compound & space group & system & method & remark & result \\
\hline
ZnMgRb₂Cl₆ & R-3m & - & HSE06 & - & computed E_gap 5.07 eV \\
MgK₆H₈ & Fm-3m & - & r²SCAN & - & electron DOS mass m_de 0.69 m₀; N_C (300 K) 1.4e+19 per cm³; energy offset of the second conduction band from the first 1.37 eV; effective mass of holes 5.3 m₀; m_h* (DOS) 10 m₀; effective density of states in the valence band at 300 K 8e+20 per cm³ \\
Na₇K₂Sb₃ & P-3m1 & - & HSEsol & - & volume per atom 27.3 A^3/atom \\
Cu₄Sr₂GeP₃ & P-4m2 & - & r²SCAN & - & formation enthalpy -0.59 eV atom⁻¹ \\
TaO₂F & Cc & - & r2SCAN shifted to the HSE06 gap & - & refractive index n_b at 589 nm 1.82; refractive index at 589 nm for light polarized along c 1.92; refractive index at 589 nm normal to the bc plane 2.12 \\
Al₆AuLa₂Si₄ & R-3m & - & r²SCAN & - & optical dielectric constant (real part, 633 nm) 8.4; imaginary relative permittivity (2nk) at 633 nm 17 \\
perovskite GaYO₃ & - & hole-type charge carriers & HSE06 + SOC & - & Seebeck coefficient (1e+18 cm⁻³ doping, 600 K) 844 uV/K; Seebeck coefficient (1e+19 cm⁻³ doping, 600 K) 646 uV/K; Seebeck coefficient (1e+20 cm⁻³ doping, 600 K) 449 uV/K; Seebeck coefficient (1e+21 cm⁻³ doping, 600 K) 261 uV/K \\
BiZnCl & Cmcm & - & LDA & without LO-TO splitting & ω_max(Γ) 237 cm^-1 \\